{"formula": "FeTi6S12", "sg": "No. 12", "xc": "r2SCAN", "plasma frequency [eV]": 1.46, "rms Fermi velocity ⟨v_F²⟩^(1/2) [×10⁵ m/s]": 2.45, "ρ0λ product [×10⁻¹⁶ Ω m²]": 59.7, "lowest free-carrier plasma energy [eV]": 1.03, "maximum Drude plasma frequency [eV]": 1.73, "ρλ along the most favorable axis [×10⁻¹⁶ Ω m²]": 43.3}
{"formula": "Zr4CoP", "sg": "No. 124", "case": "Rh_Co, 1 in 4", "xc": "r2SCAN", "substitutional energy [eV]": -1.24}
{"formula": "Ba4N2FCl", "sg": "No. 166", "xc": "PBEsol", "lowest zone-center optical phonon frequency (negative if imaginary) [cm^-1]": 22.07}
{"formula": "Pd2AuBi2", "sg": "Immm", "xc": "r2SCAN", "magnitude of the Bi quadrupole coupling constant [MHz]": 63.6, "highest nuclear quadrupole resonance frequency of bismuth [MHz]": 10.6}
{"formula": "Nb4ZnC2S", "sg": "No. 187", "xc": "r2SCAN", "Fermi-level density of states [per eV per atom]": 0.49}
{"formula": "InGe3P", "sg": "No. 44", "xc": "r2SCAN+rVV10", "formation energy from the elements [eV/atom]": -0.10}
{"formula": "Sr3Mg2Sn4", "sg": "No. 12", "xc": "r2SCAN", "nearest-neighbour Mg–Sn distance [Å]": 2.88, "nearest-neighbour Sr–Sn distance [Å]": 3.33}
{"formula": "a-Si:H (19 at.% H, ρ = 2.291 g/cm³)", "xc": "r2SCAN+rVV10", "remark": "a learned potential made the glass", "harmonic heat capacity at 500 K [J/(g K)]": 0.921, "harmonic heat capacity at 600 K [J/(g K)]": 0.956}
{"formula": "a-SiB2.522N0.826 (ρ = 2.611 g/cm³)", "xc": "r2SCAN with HSE06's shift", "remark": "a learned potential made the glass; this method failed a lab check: refractive index", "refractive index at 633 nm": 3.226}
{"formula": "Tl4In2Se5", "sg": "No. 14", "xc": "HSE06+D3", "magnetic moment [μB per atom]": 0.00}
{"formula": "C14H18N2O4S", "sg": "No. 2", "xc": "r2SCAN + spin-orbit coupling", "r2SCAN-calculated gap including spin-orbit effects [eV]": 3.15}
{"formula": "CuAuAl2Te4 (102)", "sg": "No. 82", "case": "Te-terminated, with CuAuAl2Te3 beneath, from the bulk band edges", "xc": "HSE06", "valence band maximum below the vacuum level [eV]": 5.36}
{"formula": "Rb6Ba4Cu12Se13", "sg": "No. 204", "xc": "r2SCAN+rVV10", "modulus of rigidity [GPa]": 16.4, "Young's modulus of elasticity [GPa]": 43.0, "Poisson's coefficient ν": 0.31, "crystallographic density Dx [g/cc]": 5.40, "bulk modulus of elasticity [GPa]": 37.7, "universal anisotropy index A^U": 0.20}
{"formula": "Nd2TeO6", "sg": "No. 19", "xc": "r2SCAN", "modulus of rigidity [GPa]": 57.2, "Young's modulus of elasticity [GPa]": 150, "Poisson's coefficient ν": 0.31, "crystallographic density Dx [g/cc]": 6.54, "bulk modulus of elasticity [GPa]": 128, "universal anisotropy index A^U": 0.10}
{"formula": "low clinoenstatite magnesium metasilicate", "case": "H_i", "xc": "HSE06", "(1+/1−) defect level above the top of the valence band [eV]": 4.64, "(1+/1−) defect level below the bottom of the conduction band [eV]": 2.10}
{"formula": "C18H26F12HgN2P2S2", "sg": "P-1", "xc": "r2SCAN+rVV10", "me* [m₀]": 1.80}
{"formula": "Li2(BF4)F", "sg": "No. 141", "xc": "r2SCAN", "rate of change of the band gap with pressure [meV/GPa]": 75.2, "calculated change in band gap per unit volumetric strain [eV]": -3.95, "calculated direct-gap volume deformation potential aV [eV]": -4.12, "bulk modulus of elasticity [GPa]": 52.6}
{"formula": "Cd0.486Zn0.514Se", "sg": "F-43m", "case": "random alloy", "xc": "r2SCAN+rVV10", "mixing enthalpy ΔH_mix [meV atom⁻¹]": 11.0, "interaction parameter of mixing Ω_mix [eV per shared site]": 0.088, "crystallographic density Dx [g/cc]": 5.52, "V/V_Vegard − 1 [%]": -0.3}
{"formula": "P6/mmm TaB2(0001) on P63/mmc GaSe(0001), fit 2", "xc": "r2SCAN+rVV10 with HSE06 band edges", "remark": "this method failed a lab check: a barrier's change between two metals on one substrate", "electron injection barrier [eV]": 1.33, "hole injection barrier [eV]": 0.465}
{"formula": "InGa5As4", "sg": "R3m", "xc": "r2SCAN+rVV10", "interband part of Im ε(ω) at a photon energy of 0.5 eV": 0.79, "interband part of Im ε(ω) at a photon energy of 0.75 eV": 2.6, "interband part of Im ε(ω) at a photon energy of 1 eV": 4.6, "interband part of Im ε(ω) at a photon energy of 1.25 eV": 5.7, "interband part of Im ε(ω) at a photon energy of 1.5 eV": 5.0, "interband part of Im ε(ω) at a photon energy of 2 eV": 6.6}
{"formula": "La2Pd3PtIn2", "sg": "No. 156", "xc": "r2SCAN", "hyperbolic window width [eV]": 0.00, "mean interband ε″ (800–2500 nm)": 31}
{"formula": "RbSnPO4", "sg": "No. 11", "xc": "r2SCAN", "n(P 3p) per atom summed over filled states": 1.1, "occupied P 3p band centre relative to the VBM [eV]": -5.34, "n(O 2p) per atom summed over filled states": 5.0, "occupied O 2p band centre relative to the VBM [eV]": -3.16}
{"formula": "paraelectric barium aluminum oxide", "case": "+1.2% uniaxial strain along [0001]", "xc": "HSE06", "remark": "doubtful", "hole effective mass (harmonic mean over directions) [m₀]": 2.067}
{"formula": "Ag2MnInSe4", "sg": "No. 82", "case": "at 300 K", "xc": "r2SCAN+rVV10", "remark": "metallic, and in good metals electrons carry most of the heat; the lattice part leaves out scattering by electrons, so may be too high", "phonon thermal conductivity (κph) [W/m·K]": 0.90, "lattice contribution to thermal conductivity in the isotopically pure limit [W/m·K]": 0.90, "lattice thermal conductivity κL for 100 nm grains [W/m·K]": 0.68, "lattice contribution to the thermal diffusivity [mm²/s]": 0.59, "volumetric heat capacity at constant volume [MJ/(m³ K)]": 1.53, "heat-capacity-weighted mean anharmonic linewidth relative to frequency (%)": 5.4}